Within DFT-r2SCAN, AlZr2 (space group P-62m) is found to have a net magnetic moment per formula unit of 0.00 μB.

BrEu2O3V (space group P4/nmm) was studied in DFT-PBE, where its net magnetic moment per formula unit equals 0.00 μB.

Ba2LaO6Ru (space group P-1) was studied in mBJ (remark: not the ground state), where its net magnetic moment per formula unit equals 3.0 μB.

Cs2InBi (space group Ibca) was studied in DFT-r2SCAN, where its net magnetic moment per formula unit equals 0.00 μB.

Within DFT-PBEsol, Sr2MgReO6 (space group Fm-3m) (remark: another spin order may be lower) is found to have a net magnetic moment per formula unit of 0.88 μB.

C2Ca5La (space group P4/nmm) was studied in DFT-r2SCAN, where its net magnetic moment per formula unit equals 0.00 μB.

Within DFT-r2SCAN, CaRhF6 (space group R-3) (remark: the magnetic order is undecided) is found to have a net magnetic moment per formula unit of 1.00 μB.

CoMnSi (space group I4mm) was studied in LDA (VWN) (remark: another spin order may be lower), where its net magnetic moment per formula unit equals 2.18 μB.